DFT results

We ran DFT-r2SCAN on beta-N4Si3 (remark: with a line 86% as strong at 1048 cm⁻¹) and found that its position of the strongest Raman peak between 700 and 1400 cm⁻¹ is 864 cm-1.